r2SCAN+rVV10 predicts that BaLa2Te4 in Cmcm (remark: has imaginary modes; without LO-TO splitting) has a highest phonon wavenumber at q = 0 (without LO–TO splitting) of 161 cm⁻¹.
r2SCAN+rVV10 gives Au2SnSb in R-3m a volume of 22.7 Å^3/atom.
DFT-r2SCAN predicts that Li2Sc3Ti2Ga3H8 in P4/mmm has a density of 3.99 g cm⁻³, a crystal binding energy relative to isolated atoms of 3.45 eV/atom and an electronic density of states at the Fermi level N(EF) of 0.305 per eV per atom.
DFT-r2SCAN predicts that the (011) face of Sr3Al2Sn2 in Immm (terminated by a half-occupied layer of Sr over Sr and Sn) has a surface energy γ of 0.85 J m⁻².
DFT-r2SCAN gives PtInF7 in P21/c an E_hull of 0.0 meV per atom, a crystal binding energy relative to isolated atoms of 3.65 eV/atom, a density of 6.41 g cm⁻³ and a SOC-corrected formation energy of -2.085 eV/atom.
r2SCAN+rVV10 and r2SCAN gives SrCaTe2 in R-3m a Fröhlich coupling constant α for electrons of 1.25, a polaron binding energy E_pol (electron) of 31 meV, an electron polaron effective mass of 0.46 mₑ, a hole Fröhlich coupling constant of 1.39, a polaron binding energy for holes of 34 meV and a m* (hole polaron) of 0.68 mₑ.
r2SCAN + spin-orbit coupling gives FeCo14Ir in Amm2 a net spin magnetization of 1.89 T.
DFT-r2SCAN predicts that Ba3SmIr2O9 in P63/mmc has a ħω_p of 0.63 eV, an rms Fermi velocity ⟨v_F²⟩^(1/2) of 0.97 ×10⁵ m/s, a ρ·λ of 132 ×10⁻¹⁶ Ω m², a smallest principal plasma frequency of 0.61 eV, a largest principal plasma frequency of 0.67 eV and a product of resistivity and electron mean free path along the most favourable axis of 123 ×10⁻¹⁶ Ω m².
r2SCAN+rVV10 gives an indium monoselenide (0001) [P63/mmc]/orthorhombic cesium peroxide (011) junction a work of separation W_sep of 0.27 J m⁻², a shortest interfacial contact distance of 3.61 angstrom and an interface dipole of 2.45 eV.
r2SCAN+rVV10 predicts that iridium(111) in contact with strontium molybdate (001) (scheelite type) (remark: this method failed a lab check: a work of adhesion's change between two substrates) has a work of separation W_sep of 0.78 J m⁻², a metal–substrate work of adhesion Wa (not exceeding 2σ_metal) of 0.78 J m⁻² and a contact angle (CA) of 137 deg.
DFT-r2SCAN gives NdNiSi2 in Cmcm an elastic modulus c44 of 94.1 GPa, an elastic modulus c55 of 70.8 GPa and an elastic modulus c66 of 88.5 GPa.
DFT-r2SCAN predicts that Rb2Co2RhS4 in Fmmm has a shortest Co–S bond length of 2.21 angstrom, a shortest Rh–S bond length of 2.32 angstrom and a shortest Rb–S bond length of 3.38 angstrom.
r2SCAN+U gives Ni2Co(PO4)2 in P21 a calculated volume deformation potential of the minimum direct band gap of 0.83 eV, a d(log moment)/d(log volume) of 0.04 and a modulus of hydrostatic compression of 105 GPa.
DFT-r2SCAN predicts that YRuSi3 in I4mm has an imaginary dielectric function ε2 (interband only) at 0.5 eV of 18, an imaginary dielectric function ε2 (interband only) at 0.75 eV of 21, an imaginary dielectric function ε2 (interband only) at 1 eV of 43, an imaginary dielectric function ε2 (interband only) at 1.25 eV of 25, an imaginary dielectric function ε2 (interband only) at 1.5 eV of 31 and an imaginary dielectric function ε2 (interband only) at 2 eV of 24.
optB88-vdW predicts that titanium nitride (TiN) has a longitudinal sound speed of 10.0 km/s, a speed of sound (shear) of 5.95 km/s and a θD of 922 K. Experiment gives it a longitudinal speed of sound of 9.4 km/s (Brillouin scattering), a transverse speed of sound of 5.72 km/s (Brillouin scattering) and a Debye temperature of 636 K (B1, calorimetric, computed per mole of metal atoms, not per mole of all atoms, low-temperature specific heat).
DFT-r2SCAN predicts that Mg4CuGa5 in I4 has an absorption cross section per unit volume of a small sphere in water from 400 to 700 nm of 8.4 μm²/μm³ and an absorption cross section per unit volume of a small sphere in water from 700 to 1350 nm of 3.2 μm²/μm³.
DFT-r2SCAN gives Na2In2S3 in C2/m an indium electric field gradient (Vzz) of -12.2 ×10²¹ V/m², a η of the EFG at In of 0.05, an absolute value of eQV_zz/h at the indium nucleus of 227 MHz and a highest nuclear quadrupole resonance frequency of indium of 37.8 MHz.
revPBE+D3 predicts that antifluorite magnesium plumbide has a heat of formation of -0.01 eV/atom. Experiment gives it a formation enthalpy of -52.72 kJ/mol, or -0.1821 eV/atom (antifluorite, 300 K).
DFT-r2SCAN gives MgPdAuIn in F-43m a wavelength of the dip in R(λ) of 570 nm and a dip reflectivity R_dip of 34 %.
r2SCAN + spin-orbit coupling predicts that MnCuAuGa in F-43m has a mL(Mn) with spins along the a direction of 0.003 μ_B, a mL(Cu) with spins along the a direction of 0.003 μ_B and a mL(Au) with spins along the a direction of 0.023 μ_B.
r2SCAN+rVV10 predicts that KCuHgBr4 in P21/m has an average K Bader charge of 0.87 e, an average Cu Bader charge of 0.59 e, an average Hg Bader charge of 0.65 e and an average Br Bader charge of -0.53 e.
r2SCAN+U predicts that Rb2NaFeO3 in Cmme has a Rb 4p orbital occupancy per atom of 5.9, a VBM-referenced center of mass of the occupied Rb 4p partial DOS of -10.30 eV, a Fe 3d orbital occupancy per atom of 5.8, a VBM-referenced center of mass of the occupied Fe 3d partial DOS of -4.59 eV, an O 2p orbital occupancy per atom of 5.3 and a VBM-referenced center of mass of the occupied O 2p partial DOS of -1.53 eV.
r2SCAN with hybrid band edges gives amorphous Si2Y2O7 on 4H-SiC (remark: a learned potential made the glass; this method failed a lab check: barrier for electrons) a CBO (Si2Y2O7 minus 4H-SiC) of 1.427 eV.
DFT-r2SCAN gives CaPtO3 in Cmcm a highest polar LO phonon frequency of 694 cm⁻¹.
DFT-r2SCAN gives SrPtRuO6 in P312 a Ru-site μ_spin magnitude (incl. SOC) of 1.20 μ_B and a net spin magnetic moment including spin–orbit interaction of 2.04 μB per formula unit.
r2SCAN+rVV10 predicts that Fr2HgCl2F2 in I4/mmm has an E_hull of 0.0 meV per atom, a density of 6.40 g cm⁻³ and a SOC-corrected formation energy of -2.075 eV/atom.
r2SCAN+rVV10 gives C20H22N2O in P1 an average C Bader charge of 0.12 e, an average H Bader charge of 0.06 e, an average O Bader charge of -1.28 e and an average N Bader charge of -1.29 e.
DFT-r2SCAN gives SrLaMgTaO6 in F-43m an n-type DOS effective mass of 11 mₑ, an effective density of states in the conduction band at 300 K of 8.7e+20 per cm³, an energy separation to the next conduction band of 0.08 eV, a hole effective mass of 2.0 mₑ, a hole density-of-states effective mass of 5.9 mₑ and a Nv at 300 K of 3.6e+20 per cm³.
PBE0 predicts that SrPbHf2O6 in Pmma (Pmma chemical order, 33% hetero-pairs) has a median ħω of optical transitions of 9.368 eV.
DFT-r2SCAN predicts that Zr2NbGe2 in P4/mbm has a compression modulus of 150 GPa.
DFT-r2SCAN predicts that Sc6GeSb2Se3 in C2/m has a volume of 22.3 Å^3/atom.
r2SCAN+U predicts that Zn2CrO4 in Imma has a volume of 10.4 Å^3/atom.